First-principles data

TiAl2Si2 in P-3m1, on the lattice of ScAl2Si2 by DFT-r2SCAN -> c-axis resistivity scaling figure of merit (ρ0λ) 42.77 10⁻¹⁶ Ω m²
ScHfAuZn in P4mm by DFT-PBEsol -> c-axis resistivity scaling figure of merit (ρ0λ) 16.05 10⁻¹⁶ Ω m², Poisson's ratio (Hill) 0.345, longitudinal wave speed cL in a polycrystal 3.902 km s⁻¹, shear sound speed (polycrystalline) 1.900 km s⁻¹, θD from elastic constants 241.5 K